First-principles data

Calculations on LiAgS (Fddd, #70) with r²SCAN+rVV10 yield a V/N of 17.3 Å^3/atom.